DFT results

DFT (r2SCAN) gives the (101) surface of YAu2Si2 [I4/mmm] (ending in Y over Au and, on the other side, ending in Au over Si) a surface energy averaged over both terminations of 1.15 J m-2 and an average of the principal surface stresses (mean of both faces, tension positive) of 1.3 N/m.